First-principles data

We ran r2SCAN+U on Ca2NiPtO6 [P21/c] (at 600 K) and found that its frequency ω at which the normalized cumulative κL reaches 50% is 65 1/cm and its frequency ω at which the normalized cumulative κL reaches 90% is 199 1/cm.

We ran r²SCAN on Al(SeO₄)F [C2/c] (temp. 600 K) and found that its frequency ω at which the normalized cumulative κL reaches 50% is 97 1/cm and its frequency ω at which the normalized cumulative κL reaches 90% is 391 1/cm.

We ran r2SCAN+U on AgNiPd2O6 [C2/m] (at 600 K) and found that its frequency ω at which the normalized cumulative κL reaches 50% is 130 1/cm and its frequency ω at which the normalized cumulative κL reaches 90% is 282 1/cm.

When CdZnO₂ [Pmn2₁] (temp. 300 K) is calculated with r²SCAN, the frequency ω at which the normalized cumulative κL reaches 50% is 53 1/cm and the frequency ω at which the normalized cumulative κL reaches 90% is 145 1/cm.

When Co₂GeO₄ [R-3m] (temp. 300 K) is calculated with r2SCAN+U, the frequency ω at which the normalized cumulative κL reaches 50% is 77 1/cm and the frequency ω at which the normalized cumulative κL reaches 90% is 181 1/cm.

We ran r²SCAN on Sr₆GaRu₂O₁₂ [C2/m] (temp. 300 K) and found that its frequency ω at which the normalized cumulative κL reaches 50% is 61 1/cm and its frequency ω at which the normalized cumulative κL reaches 90% is 192 1/cm.

We ran r2SCAN+U on BaCrP₂O₇ [P-1] (temp. 600 K) and found that its frequency ω at which the normalized cumulative κL reaches 50% is 57 1/cm and its frequency ω at which the normalized cumulative κL reaches 90% is 559 1/cm.

When hexagonal VB₂ (temp. 300 K) is calculated with r²SCAN, the frequency ω at which the normalized cumulative κL reaches 50% is 151 1/cm and the frequency ω at which the normalized cumulative κL reaches 90% is 270 1/cm.

We ran r2SCAN+rVV10 on AlSe [P6₃/mmc] (temp. 600 K) and found that its frequency ω at which the normalized cumulative κL reaches 50% is 69 1/cm and its frequency ω at which the normalized cumulative κL reaches 90% is 113 1/cm.

We ran r²SCAN on IrPTe [P2₁/c] (temp. 600 K) and found that its frequency ω at which the normalized cumulative κL reaches 50% is 89 1/cm and its frequency ω at which the normalized cumulative κL reaches 90% is 132 1/cm.

When In₄AsP₃ [P-43m] (temp. 300 K) is calculated with r2SCAN+rVV10, the frequency ω at which the normalized cumulative κL reaches 50% is 40 1/cm and the frequency ω at which the normalized cumulative κL reaches 90% is 74 1/cm.

When Ca₁₀(AsO₄)₆Se [P-3] (temp. 300 K) is calculated with r²SCAN, the frequency ω at which the normalized cumulative κL reaches 50% is 58 1/cm and the frequency ω at which the normalized cumulative κL reaches 90% is 194 1/cm.

When LaTiSbO₆ [P312] (temp. 300 K) is calculated with r²SCAN, the frequency ω at which the normalized cumulative κL reaches 50% is 65 1/cm and the frequency ω at which the normalized cumulative κL reaches 90% is 205 1/cm.

When LiInW₂O₈ [C2/c] (temp. 600 K) is calculated with r²SCAN, the frequency ω at which the normalized cumulative κL reaches 50% is 57 1/cm and the frequency ω at which the normalized cumulative κL reaches 90% is 614 1/cm.

We ran r2SCAN+rVV10 on ZrCl₄ [P2/c] (temp. 300 K) and found that its frequency ω at which the normalized cumulative κL reaches 50% is 31 1/cm and its frequency ω at which the normalized cumulative κL reaches 90% is 136 1/cm.

When CaZnSiO4·H2O [Cc] (at 600 K) is calculated with r²SCAN, the frequency ω at which the normalized cumulative κL reaches 50% is 66 1/cm and the frequency ω at which the normalized cumulative κL reaches 90% is 151 1/cm.